Simulation summary

According to MACE-MPA-0 (machine-learned potential), CsMg4PAs2 in P4/mmm (P = 3 GPa) has a wavenumber of the lowest-lying optical phonon at the Brillouin zone centre (negative if imaginary) of 60.83 cm⁻¹. According to DFT-r2SCAN, ScCo6Ge6 in P-62m has a single-crystal elastic constant C11 of 306 GPa, a single-crystal elastic constant C12 of 93.5 GPa, a single-crystal elastic constant C13 of 82.2 GPa, a single-crystal elastic constant C33 of 444 GPa and a single-crystal elastic constant C44 of 89.6 GPa. According to DFT-r2SCAN, V3Cu2 in I4/mmm (P = 9 GPa) has a unit-cell edge length a of 2.968 Å, a length of lattice vector c of 13.64 Å, a density of 7.741 g/cm³, a mean nearest-neighbor separation of 2.481 Å, a shortest V nearest-neighbour distance of 2.507 Å and a longest V bond length in the first coordination shell of 2.968 Å. At the DFT-r2SCAN level, Li2CdGeS2Se2 in C2 (remark: without LO-TO splitting) shows a top zone-centre optical mode of 382 cm⁻¹. At the strained cells' stresses (r2SCAN+rVV10) level, AlPTe4 in P-42c (temperature: 900, bands: hse06, carriers: electrons, doping: 19) shows a longitudinal elastic modulus (AMSET input) of 29 GPa. At the DFT-r2SCAN level, Hf4PdAl in I422 shows a Fermi-level density of states of 0.97 per eV per atom. At the DFT-r2SCAN level, Ca2ZrSi4O12 in P21/m shows an energy separation between the two highest valence bands of 0.00 eV. According to r2SCAN+rVV10, Fm-3m LaH2 (110) grown on Pm-3m UO3 (110) has a shortest distance across the interface of 2.15 Å and an interface dipole Δ of -3.55 eV. According to GAM, strontium hexafluorozirconate in R-3 (remark: doubtful) has a me* of 3.96 m₀. At the DFT-r2SCAN level, thorium germanate in I41/a shows a r2SCAN-BTE κl ∥ a at room temperature of 9.22 W m⁻¹ K⁻¹, a r2SCAN lattice thermal conductivity κL in the b direction at room temperature from the phonon Boltzmann equation of 9.22 W m⁻¹ K⁻¹, a lattice thermal conductivity κL in the c direction at room temperature from the phonon BTE with the r2SCAN functional of 7.54 W m⁻¹ K⁻¹, a mean free path above which phonons carry half of the heat at room temperature (Boltzmann transport, r²SCAN) of 63.8 nm, a mean κ_lat at room temperature with no phonon–isotope scattering (r2SCAN phonon BTE) of 8.69 W m⁻¹ K⁻¹ and a four-phonon scattering rate of heat-carrying phonons normalized to their total rate at room temperature (Boltzmann equation, r2SCAN functional) of 2.7 %. According to DFT-HSE06, substitutional In on the Bi site in YAuBi2 in P4/mmm (site fraction 1/16) has a mean density of states in a window of roughly ±0.4 eV centred on EF of 0.392 states/eV per atom. At the DFT-r2SCAN level, the La3Au4Zn4(011) surface in Immm (outermost layer LaZn, subsurface Au) shows a surface formation energy of 0.9 J/m².